CsICl6 (R-3m)
functional: mBEEF
remark: doubtful: it includes the strain energy of another functional's geometry
E_f: -0.83 eV atom⁻¹

SrIn5Al (P4/mmm)
functional: DFT (r2SCAN)
E_f: -0.21 eV atom⁻¹

Ca6CeTe8 (Fm-3m)
functional: r2SCAN+rVV10
E_f: -1.78 eV atom⁻¹

VS2Br2 (P-1)
functional: r2SCAN+rVV10
E_f: -0.82 eV atom⁻¹

KY2MnO5 (Immm)
functional: r2SCAN+U
E_f: -3.04 eV atom⁻¹

RbLiBi2Mo4O16 (C2/c)
functional: DFT (r2SCAN)
E_f: -2.05 eV atom⁻¹

scheelite-type lithium samarium molybdate (I-4)
functional: hybrid DFT (HSE06)
E_f: -2.41 eV atom⁻¹

sphalerite (zinc(II) sulfide)
functional: DFT (r2SCAN)
E_f: -0.98 eV atom⁻¹
experiment: formation enthalpy = -205.98 kJ/mol, or -1.0674 eV/atom (sphalerite, 298.15 K)